Computed values

[DFT (r2SCAN)] LiPdAlF6 in No. 163: unit cell volume = 195.7 Å³, number of formula units Z = 2